DFT-PBEsol gives the (11-20) surface of Pb2O3 (R-3) (5.8 Å film) a surface EA of 4.50 eV. DFT-HSE06 gives a (110)-oriented ordered Ga$_{1.75}$Al$_{0.25}$O$_{3}$ surface (P$\bar{1}$, triclinic) (outermost layer Ga$_{3}$AlO$_{8}$, subsurface 4 Ga, from the bulk band edges) a surface EA of 3.58 eV. r2SCAN+U predicts that a (20$\bar{1}$)-oriented surface of strontium iron ruthenium oxide (Sr$_{2}$FeRuO$_{6}$) (C2/m, monoclinic) (outermost layer half a layer of Fe, subsurface O, from the bulk band edges) has a surface EA of 2.96 eV. r2SCAN+rVV10 predicts that a (001)-oriented surface of zinc indium tin antimonide (ZnIn$_{2}$SnSb$_{4}$) (I$\bar{4}$2m, tetragonal) (outermost layer half a layer of In, subsurface 2 Sb, from the bulk band edges) has a surface EA of 4.24 eV. DFT (LDA) gives the (010) surface of InAl3Sb4 (Cm) (6.6 Å film) a surface EA of 4.78 eV. DFT-PBEsol gives a (010)-oriented surface of yttrium scandium oxide (YScO$_{4}$) (Cm, monoclinic) (8.9 Å film) a surface EA of 1.46 eV. vdW-DF3-opt2 gives a (100)-oriented surface of rubidium barium bromide (RbBaBr$_{3}$) (Pmmn, orthorhombic) (7.3 Å film) a surface EA of 2.11 eV. r2SCAN+rVV10 predicts that a ($\bar{1}$12)-oriented ordered GeSe$_{0.25}$S$_{0.75}$ surface (P$\bar{1}$, triclinic) (outermost layer 2 S, subsurface Se, from the bulk band edges) has a surface EA of 4.16 eV. r2SCAN+rVV10 predicts that a (13$\bar{3}$)-oriented Zn$_{3}$Te$_{2}$Se surface (Cc, monoclinic) (outermost layer half a layer of Zn, subsurface Zn, from the bulk band edges) has a surface EA of 3.70 eV. mBEEF gives a 2D sheet of LuOBr (two layers, parallel, Br over Lu) an EA of 3.18 eV. DFT-r2SCAN gives a (010)-oriented surface of strontium magnesium oxide (SrMg$_{2}$O$_{3}$) (Immm, orthorhombic) (outermost layer SrMg$_{2}$O$_{3}$, subsurface SrMg$_{2}$O$_{3}$, from the bulk band edges) a surface EA of 0.88 eV. HISS predicts that the (100) surface of Zr2TiO6 (P42/mnm) (9.5 Å film) has a surface EA of 3.81 eV. DFT-PBEsol predicts that a (001)-oriented surface of indium hafnium oxide (In$_{2}$HfO$_{5}$) (Cmcm, orthorhombic) (10.7 Å film) has a surface EA of 4.14 eV. r2SCAN+rVV10 predicts that the (2-1-16) surface of YAg3Te3 (R-3) (ending in Ag2Te2 over AgTe, from the bulk band edges) has a surface EA of 3.72 eV. DFT-HSE06 predicts that a (0001)-oriented surface of barium zinc niobium oxide (Ba$_{3}$ZnNb$_{2}$O$_{9}$) (P$\bar{3}$m1, trigonal) (outermost layer half a layer of Zn, subsurface BaO$_{3}$, from the bulk band edges) has a surface EA of 0.95 eV. DFT-HSE06 predicts that the (021) surface of RbMnCl3·2H2O (P-1) (ending in ClH over RbMnClH2O2, from the bulk band edges) has a surface EA of 1.55 eV.